First-principles data

compound  space group  system  functional  remark  result
PtAlSi  F4̄3m  -  PET-OMAD-S (machine-learned potential)  -  formation energy from the elements -0.75 eV atom⁻¹
Ru₁₂Al₂Ge  I4/m  -  BLYP  doubtful: it includes the strain energy of another functional's geometry  formation energy from the elements 0.02 eV atom⁻¹
Mg₃VO₄  P2/c  neutral vanadium on the Mg site (site 2 of 3), 32 atoms per supercell  PBEsol+DMFT  -  maximum long-time d-shell magnetic moment in the paramagnetic phase 2.902 μ_B; largest instantaneous d-shell moment m_inst 2.981 μ_B
FrZnAs  P6̄m2  substitutional In impurity at the Zn site (In(Zn)), 1 in every 12 substituted  DFT (r2SCAN)  -  substitutional energy 0.79 eV
BaDy2O4  Pnma  at 600 K  DFT (r2SCAN)  -  upper cut-off frequency enclosing 50% of the integrated spectral thermal conductivity κ(ω) 56 cm⁻¹; upper cut-off frequency enclosing 90% of the integrated spectral thermal conductivity κ(ω) 135 cm⁻¹
SnGe₄  R3m  [0001] axis strained uniaxially by +1.6%  PET-OMat-S (machine-learned potential)  -  lowest Γ-point phonon frequency excluding acoustic modes (imaginary reported as negative) 35.44 cm⁻¹
YCuPb  P6₃mc  -  DFT (r2SCAN)  -  average interband ε₂ between 800 and 2500 nm 13
Im3̄m Nb(100) on top of I4₁/amd In₂S₃(001)  -  -  r²SCAN+rVV10  -  shortest distance across the interface 2.48 Å; dipole-induced potential shift at the interface -1.31 eV
Cs₂Ag₂TiSe₄  C222  -  r²SCAN + SOC  -  energy separation of the spin-split valence bands 17 meV; spin-orbit-induced spin splitting in the conduction band 0.00 meV; spin-splitting strength α in the conduction band 0.06 eV Å
KLa(SO₄)₂·H₂O  P3₂21  -  DFT (r2SCAN)  -  hull distance 8 meV/atom; crystal binding energy relative to isolated atoms 4.76 eV atom⁻¹; volumetric mass density 3.25 g/cm³
CsLiGeF₆  P312  +3% biaxial strain parallel to (0001)  DFT (r2SCAN)  -  lowest Γ-point phonon frequency excluding acoustic modes (imaginary reported as negative) 46.11 cm⁻¹
Tb₃Cu₃Sb₄  I4̄3d  -  DFT (r2SCAN)  -  largest longitudinal piezoelectric stress constant 0.80 C m⁻²; maximum longitudinal piezoelectric coefficient d_33* 7.2 pC/N; maximum shear piezoelectric response d_shear 12.4 pC/N; absolute value of the hydrostatic piezoelectric modulus d_h 0.0 pC/N; piezoelectric voltage constant g_33 maximized over crystal orientation 25.9 mV m/N; max. coupling kt² 1.5 %
ScIrSi  Pnma  -  DFT (r2SCAN)  -  D(E_F) with spin-orbit interaction 0.25 per eV per atom; cohesive energy including spin-orbit coupling 6.24 eV atom⁻¹
Co2Ni3Cu  P-3m1  (0001) surface, 18.2 Å film  DFT-PBEsol  -  magnetic moment 0.83 μB/atom
BaPd6Si4  P-6m2  neutral Si vacancy (8-fold site), 33-atom cell  r²SCAN+D3(BJ)+SOC  -  DOS within ~0.4 eV of E_F 0.382 states/eV per atom
BaMg(SO₄)₂  R3̄  temp. 600 K  DFT (r2SCAN)  -  κ_L ∥ a (within one 100 nm grain) 1.5 W/(m K); b-axis lattice thermal conductivity of a single 100 nm grain 1.5 W/(m K); grain-interior phonon thermal conductivity parallel to c at 100 nm grain size 0.95 W/(m K)
Ag₂MnGaS₄  I4̄  -  DFT (r2SCAN)  -  B_0 65 GPa
SrBi2Nb2O9  Cmc21  Sn on Bi's site  r²SCAN with HSE06 band edges  -  ZPL for capture of a valence-band hole (initial charge state -1) 2.26 eV; Franck-Condon shift d_FC for capture of a hole by a center of charge -1 1.12 eV; mean phonon energy E_ph for capture of a hole by the -1 charge state 43 meV; Huang–Rhys factor S (lower bound, hole capture, q = -1) 26.4; classical barrier for nonradiative hole capture in charge state -1 0.29 eV; PL peak position for radiative hole capture by the -1 charge state 1.13 eV
NdCr₂Si₂  I4/mmm  -  DFT (r2SCAN)  -  interband ε_2 at 0.5 eV 11; interband ε_2 at 0.75 eV 27; interband ε_2 at 1 eV 21; interband ε_2 at 1.25 eV 18; interband ε_2 at 1.5 eV 13; interband ε_2 at 2 eV 24
TiFeSn  Pnma  -  r²SCAN + SOC  -  m_orb(Ti) for M ∥ b -0.010 μ_B
Na₂Mn(CO₃)₂  R3̄  -  r²SCAN+U  -  average electron effective mass 1.10 m_0
ZnSb3O8  Immm  -  DFT (r2SCAN)  -  lowest principal plasma energy 2.78 eV; intermediate-to-maximum principal plasma frequency ratio 0.91; total solar absorptance of a smooth, flat surface 69 %; visible light transmission (VLT) at 10 nm film thickness 93 %; plasmonic quality factor −ε_1/ε_2 at 633 nm 0.00; reflectivity R(λ = 633 nm) 3 %
Bi₂Pd₃RhO₈  P1̄  -  DFT (r2SCAN)  -  stiffness coefficient c11 160 GPa; stiffness coefficient c12 86.6 GPa; stiffness coefficient c13 63.4 GPa; stiffness coefficient c22 254 GPa; stiffness coefficient c23 91.1 GPa; stiffness coefficient c33 193 GPa
Mo₂Fe₅SiB₂  P4/mbm  -  DFT (r2SCAN)  -  average Mo Bader charge 0.72 e; average Fe Bader charge -0.06 e; average Si Bader charge 0.15 e; average B Bader charge -0.64 e